When Al$_2$W (space group P6$_4$22, no. 181) is calculated with r²SCAN, the distance to the convex hull is 162 meV/atom, the cohesive energy E$_c$ is 5.07 eV per atom, the DOS at E$_F$ is 0.73 per eV per atom, the Sommerfeld parameter γ from the bare DOS at E$_F$ is 5.13 mJ/(mol K²), the D$_{calc}$ is 8.67 g/cm3 and the formation enthalpy with spin-orbit coupling is -0.020 eV per atom.

When BeIn2Se4 (space group I-42m) is calculated with r²SCAN+rVV10, the molar heat capacity at constant volume at 50 K is 59.5 J/(mol K), the molar heat capacity at constant volume at 100 K is 107.8 J/(mol K), the molar heat capacity at constant volume at 200 K is 146.3 J/(mol K), the molar heat capacity at constant volume at 298 K is 159.6 J/(mol K), the molar heat capacity at constant volume at 600 K is 170.8 J/(mol K) and the molar heat capacity at constant volume at 1000 K is 172.9 J/(mol K).

We ran r²SCAN on FeSc$_2$ (space group P$\bar{1}$, no. 2) and found that its distance to the convex hull is 108 meV/atom, its cohesive energy E$_c$ is 4.21 eV per atom, its DOS at E$_F$ is 0.64 per eV per atom, its Sommerfeld parameter γ from the bare DOS at E$_F$ is 4.53 mJ/(mol K²) and its D$_{calc}$ is 4.07 g/cm3.

When Nd$_4$Si$_2$O$_7$Se$_3$ (space group I4$_1$/amd, no. 141) is calculated with r²SCAN, the molar heat capacity at constant volume at 50 K is 80 J/(mol K), the molar heat capacity at constant volume at 100 K is 171 J/(mol K), the molar heat capacity at constant volume at 200 K is 266 J/(mol K), the molar heat capacity at constant volume at 298 K is 312 J/(mol K), the molar heat capacity at constant volume at 600 K is 368 J/(mol K) and the molar heat capacity at constant volume at 1000 K is 387 J/(mol K).

When Ti2Rh6H (space group Fm-3m) is calculated with a learned potential, harmonic, on a structure that the potential relaxed and DFT didn't, the upper edge divided by lower edge of the lowest-frequency gap in the phonon spectrum computed with a machine-learning force field (1 without a gap) is 2.38, the zero-point energy from a machine-learned potential is 45.3 meV/atom and the vibrational entropy at 298 K from a machine-learning potential is 240.3 J/(mol K).

We ran r²SCAN on PtPd$_2$Se$_4$ (space group Imma, no. 74) and found that its distance to the convex hull is 56 meV/atom, its cohesive energy E$_c$ is 3.79 eV per atom, its DOS at E$_F$ is 0.35 per eV per atom, its Sommerfeld parameter γ from the bare DOS at E$_F$ is 5.74 mJ/(mol K²), its D$_{calc}$ is 8.18 g/cm3 and its formation enthalpy with spin-orbit coupling is -0.358 eV per atom.

We ran r²SCAN on La2Rh2Au (space group P4/mbm) and found that its distance to the convex hull is 27 meV/atom, its cohesive energy E$_c$ is 5.21 eV per atom, its DOS at E$_F$ is 0.62 per eV per atom, its Sommerfeld parameter γ from the bare DOS at E$_F$ is 7.30 mJ/(mol K²), its D$_{calc}$ is 10.15 g/cm3 and its formation enthalpy with spin-orbit coupling is -0.785 eV per atom.

We ran r²SCAN on Ag$_4$PtPd$_5$ (space group P4/mmm, no. 123) and found that its distance to the convex hull is 22 meV/atom, its cohesive energy E$_c$ is 3.82 eV per atom, its DOS at E$_F$ is 0.57 per eV per atom, its Sommerfeld parameter γ from the bare DOS at E$_F$ is 13.4 mJ/(mol K²), its D$_{calc}$ is 12.17 g/cm3 and its formation enthalpy with spin-orbit coupling is -0.053 eV per atom.

When InTe (space group P$\bar{6}$m2, no. 187) is calculated with r²SCAN+rVV10, the phonon entropy S$_{ph}$(50 K) is 20.6 J/(mol K), the phonon entropy S$_{ph}$(100 K) is 43.6 J/(mol K), the phonon entropy S$_{ph}$(200 K) is 74.2 J/(mol K), the phonon entropy S$_{ph}$(298 K) is 93.4 J/(mol K), the phonon entropy S$_{ph}$(600 K) is 127.6 J/(mol K) and the phonon entropy S$_{ph}$(1000 K) is 153.0 J/(mol K). In the lab, InTe (I4/mcm) shows a standard entropy of 105.7 J/(mol K) (298 K).

When SnGaSc (space group Cmcm, no. 63) is calculated with r²SCAN, the distance to the convex hull is 108 meV/atom, the cohesive energy E$_c$ is 3.82 eV per atom, the DOS at E$_F$ is 0.50 per eV per atom, the Sommerfeld parameter γ from the bare DOS at E$_F$ is 3.51 mJ/(mol K²), the D$_{calc}$ is 6.18 g/cm3 and the formation enthalpy with spin-orbit coupling is -0.441 eV per atom.

When Sc$_5$CAs$_2$ (space group Pbam, no. 55) is calculated with r²SCAN, the distance to the convex hull is 25 meV/atom, the cohesive energy E$_c$ is 5.22 eV per atom, the DOS at E$_F$ is 0.57 per eV per atom, the Sommerfeld parameter γ from the bare DOS at E$_F$ is 10.80 mJ/(mol K²) and the D$_{calc}$ is 4.44 g/cm3.

When Co$_6$Ge$_5$Al (space group Cmmm, no. 65) is calculated with PBEsol+DMFT, the Sommerfeld coefficient is 66.88 mJ/(mol K²).